Simulation summary

We ran r2SCAN on interstitial He (He_i) in Hf5Pd3 (space group P4/mmm, tetragonal) and found that its binding energy for single-He insertion is -2.69 eV and its He-induced change in net cell magnetic moment (one atom added) is 0.00 μ_B. When interstitial He (He_i) in Y4Rh7As6 (space group Im-3m, cubic) is calculated with r2SCAN, the binding energy for single-He insertion is -2.29 eV, the ΔV_rel(He_i) is 11.0 Å^3 and the He-induced change in net cell magnetic moment (one atom added) is 0.00 μ_B. When interstitial He (He_i) in hafnium(IV) nitride (Hf3N4) (space group P6_3/m, hexagonal) is calculated with r2SCAN, the binding energy for single-He insertion is -0.06 eV, the ΔV_rel(He_i) is 0.3 Å^3 and the He-induced change in net cell magnetic moment (one atom added) is 0.00 μ_B.